At the DFT-r2SCAN level, tetragonal Nb-V-Mo compound NbV2Mo (P4/mmm, #123) shows a ρ of 8.03 g/cm3.

At the DFT-r2SCAN level, the zirconium–titanium complex (Zr_Ga–Ti_Ga) in beta-Ga2O3 shows a (2+/+) thermodynamic transition level above the valence band edge of 2.59 eV.

At the r2SCAN+U level, wolframite-type MgWO4 shows a clamped-ion dielectric constant ε∞ for polaron modeling of 4.06, a total (electronic + ionic) dielectric constant used for polaron modeling of 13.3 and an average LO phonon energy of 80 meV.

According to r2SCAN+rVV10 with HSE06 band edges, cadmium-site lithium (Li_Cd) in wurtz-kesterite Ag2CdSnS4 (growth conditions most conducive to defect formation) (remark: further charges may be stable) has a formation energy E_f of the defect with charge +1 for a Fermi level at the top of the valence band of 0.98 eV and a formation energy E_f of the defect with charge -1 for a Fermi level at the top of the valence band of 1.13 eV.

According to DFT (LDA), orthorhombic iridium indium boride Ir2In2B (Immm, #71) (at 3 GPa) has a DOS within ~0.2 eV of EF of 0.312 states/eV per atom.

At the DFT-r2SCAN level, tetragonal Ti-Ru-Cu compound Ti3Ru2Cu (P4/mmm, #123) shows a ΔEf of -0.57 eV per atom.

At the DD-RSH-CAM level, sulfur-site fluorine (F_S) in 1T-SnS2 (remark: further charges may be stable) shows a (+/0) thermodynamic transition level above the valence band edge of 2.25 eV, a (+/0) thermodynamic transition level below the conduction band edge of 0.44 eV, a (0/−) thermodynamic transition level above the valence band edge of 2.47 eV and a (0/−) thermodynamic transition level below the conduction band edge of 0.22 eV.

At the r2SCAN+U level, tetragonal CrRhGeO6 (P42nm, #102) shows a first-neighbor distance r(Ge–O) of 1.88 Å, a first-neighbor distance r(Cr–O) of 1.91 Å and a first-neighbor distance r(Rh–O) of 1.94 Å.